[r2SCAN] CdHfTeO6 (space group P-31c, no. 163): cell volume per atom = 13 A^3/atom
[r2SCAN] SnGe4Se2Te3 (space group R3m, no. 160): cell volume per atom = 27 A^3/atom
[r2SCAN] GdGaO3 (space group Pnma, no. 62): cell volume per atom = 11 A^3/atom
[r2SCAN] Cs4KPu3O12 (space group Immm, no. 71): cell volume per atom = 18 A^3/atom